Compound; Space group; Theory; Remark; Result
scandium monogermanide; #63; r2SCAN+SOC; -; "volume of the unit cell 152.4 Å³; number of formula units Z 4"
HgMg2Pt2Si2Tl; #156; DFT-PBE; -; "unit cell volume (Z = 2) 332.7 Å³; volume per atom 20.79 Å³"
YSeF; P63/mmc; DFT-PBEsol; -; "volume of the unit cell 250.8 Å³; number of formula units Z 4"
Cd2MgO6Sn3; #99; r2SCAN+rVV10; -; cell volume (12 atoms) 199.3 Å³
C2HgNa2O6; #148; DFT-r2SCAN; -; cell volume (hexagonal axes, 33 atoms) 391.4 Å³
vanadium monoxide; #189; DFT (LDA); doubtful; "unit cell volume 55.33 Å³; number of formula units Z 3"
PdPtW; #63; PET-MAD-S 1.6 (machine-learned potential); -; "unit cell volume 180.6 Å³; number of atoms in the cell 12"
AsSiTa; #129; r2SCAN+rVV10; -; "cell volume 95.82 Å³; number of atoms in the cell 6"
MoOF; C2/m; r2SCAN+U+rVV10; -; "unit cell volume 151.8 Å³; number of formula units Z 4"
Hf2NiZn3; #25; DFT-r2SCAN; -; "unit cell volume 95.46 Å³; number of atoms in the cell 6"
Bi2S6Ti; #43; DFT (LDA); doubtful: it relaxed to a cell whose proportions differ from the given one's by over 8%; "cell volume V 2002 Å³; number of formula units Z 8"
Fr2I6LiLu; #225; r2SCAN+rVV10; -; "conventional cell volume 1652 Å³; number of atoms in the cell 40"